Compound	Symmetry	System	Functional	Remark	Result
Si2Te	Cmcm	-	vdW-DF-cx	-	calculated isolated monolayer bandgap 0.00 eV
C8H20AgBiI5N	P-1	-	r2SCAN+rVV10 shifted to the HSE06 gap	-	n (λ = 589 nm, E at 22° to b) 2.13; n at 589 nm along the indicatrix axis 23° from the crystallographic c axis 2.15; refractive index at 589 nm in a direction 31° from the a axis 2.19
Ca5SnBr12	C2/m	-	r2SCAN+rVV10	-	electron effective mass parallel to the layers 1.2 m_0; density-of-states mass of conduction electrons 1.7 m_0; CB effective density of states at room temperature 5.5e+19 cm⁻³; energy of the next conduction band above the lowest one 0.51 eV; mh* 5.1 m_0; in-plane hole effective mass 4.0 m_0
Cs3RbK4Cl8	R-3m	-	r2SCAN+rVV10	-	density-of-states mass of conduction electrons 0.44 m_0; CB effective density of states at room temperature 7.2e+18 cm⁻³; energy of the next conduction band above the lowest one 0.44 eV; mh* 6.5 m_0; DOS effective mass m*_DOS (holes) 7.2 m_0; effective valence band density of states (300 K) 4.8e+20 cm⁻³
Li3AgPu2S6	C2/m	-	r2SCAN	-	hole mass 12° off [10−1] 0.85 m_0; effective mass of holes in the b direction 1.0 m_0; hole mass 13° off [101] 3.5 m_0
Nb2Be17	R-3m	-	r2SCAN-L	-	mean atomic volume 8.8 Å³ per atom
BaNb2As2	I4/mmm	-	r2SCAN	-	principal component of the electric field gradient at the barium site -9.75 ×10²¹ V/m²; asymmetry parameter of the electric field gradient at Ba 0.00; absolute value of the nuclear quadrupole coupling constant of barium 55.6 MHz; highest Ba NQR frequency 27.8 MHz; principal component of the electric field gradient at the niobium site 6.39 ×10²¹ V/m²; asymmetry parameter of the electric field gradient at Nb 0.00
NaBiCdO4	Imma	-	r2SCAN	-	electron effective mass m* 0.42 m_0
KHf2Cl6	P-31m	-	HSE06	-	formation enthalpy -1.62 eV atom⁻¹
MgSixGe1−xN2 (x = 0.25)	Pna21	randomly mixed alloy	HSE06	-	calculated band gap with SOC 4.54 eV; calculated band gap bowing parameter 0.33 eV
TiC(100) on a cubic ZnS(110) substrate	-	-	r2SCAN+rVV10 with HSE06 band edges	this method failed a lab check: a barrier's change between two metals on one substrate	n-type Schottky barrier height 1.92 eV; p-type Schottky barrier height 1.49 eV
NaLaP4O12	P21/c	-	r2SCAN	-	energy of the next conduction band above the lowest one 0.00 eV; mh* 10 m_0; DOS effective mass m*_DOS (holes) 12 m_0; effective valence band density of states (300 K) 1e+21 cm⁻³; valence-band separation Ev1 − Ev2 0.00 eV